{"compound": "ZrSiSe(001) [P4/nmm] deposited on HfO₂(111) [Fm3̄m]", "method": "r2SCAN+rVV10", "shortest interatomic distance across the interface [Å]": 3.08, "potential step due to the interface dipole [eV]": 0.04}
{"compound": "Tl(101̄1) [P6₃/mmc] deposited on OsSi(100) [P2₁3]", "method": "r2SCAN+rVV10", "shortest interatomic distance across the interface [Å]": 2.71, "potential step due to the interface dipole [eV]": -1.37}
{"compound": "Ga₂O₃(101̄1) [R3̄c] deposited on GeO₂(101) [P4₂/mnm]", "method": "r2SCAN+rVV10", "shortest interatomic distance across the interface [Å]": 1.90}
{"compound": "V₂AlC(0001) [P6₃/mmc] deposited on Si₂CN₄(100) [Aea2]", "method": "r2SCAN+rVV10", "shortest interatomic distance across the interface [Å]": 2.09, "potential step due to the interface dipole [eV]": 0.49}
{"compound": "Ru₅Si₃(010) [Pbam] deposited on Cu₂MgSiSe₄(010) [Pmn2₁]", "method": "r2SCAN+rVV10", "shortest interatomic distance across the interface [Å]": 2.38, "potential step due to the interface dipole [eV]": -0.15}
{"compound": "Pm-3n V3Ge(110) on Pnna BiTaO4(110)", "method": "r2SCAN+rVV10", "shortest interatomic distance across the interface [Å]": 1.89, "potential step due to the interface dipole [eV]": -0.26}
{"compound": "Pnma Pt3Ge2(100) on P63/mmc SrAgP(0001)", "method": "r2SCAN+rVV10", "shortest interatomic distance across the interface [Å]": 2.31, "potential step due to the interface dipole [eV]": 0.47}
{"compound": "W(100) [Im3̄m] deposited on MgO(100) [Fm3̄m]", "method": "r2SCAN+rVV10", "shortest interatomic distance across the interface [Å]": 2.36, "potential step due to the interface dipole [eV]": 2.52}